Computed values

We ran r²SCAN+U on delafossite CoCuO2 [#166] and found that its shear modulus μ is 79.0 GPa, its Young's modulus of elasticity is 210 GPa, its Poisson ratio is 0.33, its D_calc is 6.54 g/cc, its inverse volume compressibility is 194 GPa and its universal elastic anisotropy (AU) is 2.1.
We ran r²SCAN + spin-orbit coupling on RuAsTe [#14] (remark: The undoped crystal's own electrons and holes change the coefficient by 10 μV/K or more up to 10¹⁹ per cm³ at 900 K, and the second set's often at heavier doping and lower temperature too. Those values hang on the gap, and on giving electrons and holes the same relaxation time. r2SCAN usually makes a gap too narrow. HSE06 gives these bands a gap of 1.60 eV) and found that its Seebeck coefficient at zero doping and 600 K with 1/τ(E) ∝ DOS(E) is -357 μV K⁻¹ and its Seebeck coefficient at zero doping and 900 K with 1/τ(E) ∝ DOS(E) is -351 μV K⁻¹.